Computed values

Within r2SCAN, the (001) surface of Sr2P2O7 [Pnma] (ending in SrO2 over P) is found to have a filled surface states above valence top of 0.41 eV, an empty surface states below conduction bottom of 0.84 eV and a tensile surface stress averaged over directions of 0.2 N/m.

Within r2SCAN, the (10-1) surface of Sr2TmSbO6 [P21/c] (ending in O over O and O) (remark: 4f levels left out) is found to have a filled surface states above valence top of 0.66 eV, an empty surface states below conduction bottom of 1.32 eV and a tensile surface stress averaged over directions of 1.2 N/m.

The (112) surface of tetragonal double perovskite Sr2CdWO6 [I4/m] (ending in 2 O over O) was studied in r2SCAN, where its filled surface states above valence top equals 0.27 eV, its empty surface states below conduction bottom equals 0.67 eV and its tensile surface stress averaged over directions equals 0.3 N/m.

The (0 0 1) face of Sr₂BiV₃O₁₁ [P1̄] (terminated by O over O and SrBiO) was studied in r2SCAN, where its filled surface states above valence top equals 0.12 eV and its tensile surface stress averaged over directions equals 0.0 N/m.